Simulation summary

Calculations on AlHSe in P21/m with r²SCAN yield a unit cell volume of 216.6 Å³ and a number of atoms in the cell of 12.
Calculations on Hf2TiO6 in P-3m1 with r²SCAN yield a cell volume (9 atoms) of 92.40 Å³ and a volume per atom of 10.27 Å³.
Calculations on YGa2AlN4 in C2/m with PET-OMat-S (machine-learned potential) yield a conventional cell volume of 178.0 Å³, a number of formula units Z of 2 and a volume per atom of 11.12 Å³.
Calculations on Cs2K3AuO2Te in P-4m2 with SevenNet-0 (machine-learned potential) yield a conventional cell volume (Z = 1) of 314.4 Å³ and a volume per atom of 34.93 Å³.
Calculations on Zr2ZnC in Cmcm with r²SCAN yield a cell volume V (Z = 4) of 261.6 Å³.
With TPSS, we obtain for Nb3VSi2C2 in P3m1 a conventional cell volume of 106.6 Å³ and a number of formula units Z of 1.
Calculations on Ag2H in P-3m1 with DFT-LDA yield a unit cell volume (Z = 1) of 34.96 Å³ and a volume per atom of 11.65 Å³.
With GGA-PBEsol, we obtain for Mn2CoNi9 in P-3m1 a unit cell volume (Z = 1) of 128.5 Å³ and a volume per atom of 10.71 Å³.
With r²SCAN+SOC, we obtain for LaPd4Au in Cmmm a volume of the conventional unit cell (12 atoms) of 226.6 Å³ and a volume per atom of 18.88 Å³.
With r²SCAN, we obtain for ytterbium(II) chloride in Pbca a volume of the unit cell of 595.9 Å³ and a number of formula units Z of 8.
With r²SCAN, we obtain for HfTiNb8 in Cmmm a unit cell volume of 365.5 Å³ and a number of formula units Z of 2.
With GGA-PBE, we obtain for ordered CuSn0.5Si0.5O2 in P-3m1 a cell volume (8 atoms) of 105.3 Å³.
With r²SCAN, we obtain for Pd2Te3 in R-3c a unit-cell volume (hexagonal axes) of 748.8 Å³ and a number of formula units Z of 6.
Calculations on Nb2Pd in I4/mcm with GGA-PBEsol yield a unit cell volume of 204.5 Å³, a number of formula units Z of 4 and a volume per atom of 17.04 Å³.
Calculations on Zr4SnC2As in P-6m2 with r²SCAN+SOC yield a cell volume of 138.5 Å³ and a number of formula units Z of 1.
Calculations on ZrInZn2 in I-4m2 with SCAN yield a volume of the unit cell (8 atoms) of 147.5 Å³.
Calculations on ZnIn2SnN4 in I-42m with GGA-PBEsol yield a unit cell volume (16 atoms) of 231.0 Å³.
With SOGGA, we obtain for CuNiZn2 in P4/mmm a volume of the conventional unit cell of 47.16 Å³ and a number of atoms in the cell of 4.
Calculations on PdZn2 in P-3m1 with HSE yield a unit cell volume (3 atoms) of 45.08 Å³.
Calculations on Ba4BiSb in I4mm with GGA-PBE yield a unit cell volume (Z = 2) of 545.8 Å³.
Calculations on PbHg5S3Se3 in Cm with r²SCAN yield a cell volume V of 696.1 Å³, a number of atoms in the cell of 24 and a volume per atom of 29.01 Å³.
Calculations on Sc2RhCu in Pmma with r²SCAN yield a volume of the unit cell of 134.2 Å³ and a number of formula units Z of 2.
With r²SCAN, we obtain for CdAlF6 in R-3 (remark: doubtful) a unit cell volume (hexagonal axes) of 298.9 Å³ and a number of formula units Z of 3.
Calculations on RuGe2 in C2/m with HSE yield a unit cell volume (Z = 4) of 183.5 Å³.